compound	symmetry	method	shear modulus [GPa]	Young's modulus [GPa]
Ba5Bi2O2	C2/m	r2SCAN+rVV10	15	38